Task: estimate the BLYP result for natalyite (NaVSi$_2$O$_6$).
Answer: spin moment of V 1.48 μB